DFT results

compound  symmetry  case  functional  result
In5Te6  C2/m  -  WC  electronic DOS in a window of about ±0.4 eV centered on the Fermi energy 0.319 states/eV per atom
Cr2Ni3Pt3  Fmmm  -  r²SCAN  electronic DOS in a window of about ±0.4 eV centered on the Fermi energy 1.040 states/eV per atom; near-EF spin polarization 30.48 %; maximum zone-centre phonon frequency ω_max of the modelled cell 276.9 cm^-1; largest local magnetic moment (spin contribution) 2.976 Bohr magnetons; formation energy referenced to the Pm-3m phases of CrPt3 and CrNi3 -43.45 meV/atom
Mg6RhPt5  Cmmm  ε = -4.5% along [010], all other strain components zero  BEEF-vdW  electronic DOS in a window of about ±0.4 eV centered on the Fermi energy 0.259 states/eV per atom; elastic strain energy 20.38 meV/atom; uniaxial stress (+ tensile, − compressive) -9.479 GPa
Ta2WMoP4  P-6m2  Zr substituting for Ta, 1 in 8  HISS  electronic DOS in a window of about ±0.4 eV centered on the Fermi energy 0.324 states/eV per atom